{"compound": "Fe-Pt compound Fe3Pt", "space_group": "#223", "method": "r2SCAN meta-GGA", "volume of the unit cell (8 atoms) [Å³]": 105.4}
{"compound": "δ-Ni2Al3", "space_group": "P-3m1", "method": "SCAN", "volume of the unit cell [Å³]": 66.75, "number of formula units Z": 1}
{"compound": "Mn-Rh-Au-Hg compound Mn3Rh2AuHg2", "space_group": "#25", "method": "r2SCAN meta-GGA", "volume of the unit cell (8 atoms) [Å³]": 136.0}
{"compound": "magnesium hafnium titanium oxide (Mg2HfTiO6)", "space_group": "#146", "method": "r2SCAN meta-GGA", "volume of the unit cell (hexagonal axes) [Å³]": 324.9, "number of formula units Z": 3}
{"compound": "barium calcium niobium boride (BaCaNb2B8)", "space_group": "#71", "method": "PET-OMat-S (machine-learned potential)", "volume of the unit cell [Å³]": 274.3, "number of atoms in the cell": 24}
{"compound": "sodium bismuth selenide (NaBiSe2)", "space_group": "#166", "method": "BEEF-vdW", "volume of the unit cell (hexagonal axes) [Å³]": 334.2, "number of atoms in the cell": 12}
{"compound": "barium strontium calcium telluride (Ba2SrCaTe4)", "space_group": "#65", "method": "r2SCAN meta-GGA", "volume of the unit cell [Å³]": 638.4, "number of formula units Z": 2}
{"compound": "manganese tin fluoride (MnSnF6)", "space_group": "#225", "method": "DFT (PBEsol)", "remark": "not the ground state", "volume of the unit cell [Å³]": 535.2, "number of atoms in the cell": 32}